Simulation summary

compound & symmetry & case & method & result \\
\hline
MnPd2Ga & I4/mmm & neutral Pd vacancy, 32-atom cell & r2SCAN meta-GGA & density of states within about 0.4 eV of the Fermi energy 0.399 states/eV per atom; degree of spin polarisation around EF -18.27 %; total spin magnetic moment of the cell 34.34 μB; maximum atom-resolved spin moment 4.167 μB \\
Al5C3N & P6_3mc & at T = 600 K & r2SCAN meta-GGA & κL along a 13 W/(m·K); LTC along the b-axis 13 W/(m·K); lattice part of the thermal conductivity along c 8.9 W/(m·K) \\
CrMn2Co & P4/mmm & - & r2SCAN meta-GGA & enthalpy of formation -0.16 eV atom⁻¹ \\
ZnSn2F6 & P2_1/c & - & r2SCAN meta-GGA & Vzz at the Zn nucleus 1.43 ×10²¹ V/m²; zinc electric field gradient (EFG) asymmetry parameter 0.40; magnitude of CQ(Zn) 4.23 MHz; highest nuclear quadrupole resonance frequency of zinc 1.23 MHz; Vzz at the Sn nucleus -23.1 ×10²¹ V/m²; tin electric field gradient (EFG) asymmetry parameter 0.13 \\
ordered Hf0.25Zr0.75 & Pmm2 & - & r2SCAN meta-GGA & interband ε2 averaged over 800–2500 nm 41 \\
ScAuGa & P-62m & - & r2SCAN meta-GGA & single-crystal elastic constant C11 204 GPa; single-crystal elastic constant C12 75.7 GPa; single-crystal elastic constant C13 88.0 GPa; single-crystal elastic constant C33 141 GPa; single-crystal elastic constant C44 75.7 GPa \\
Ag2GaAlTe4 & I-4 & electrons & HSE06 + spin-orbit coupling & Seebeck coefficient at 900 K and a carrier concentration of 1e+18 cm⁻³ -466 μV K⁻¹; Seebeck coefficient at 900 K and a carrier concentration of 1e+19 cm⁻³ -285 μV K⁻¹; Seebeck coefficient at 900 K and a carrier concentration of 1e+20 cm⁻³ -161 μV K⁻¹ \\
Al2Se3S2 & Cm & -2% [010] uniaxial strain & optB88-vdW & calculated lowest direct band-gap energy E_dir 1.997 eV \\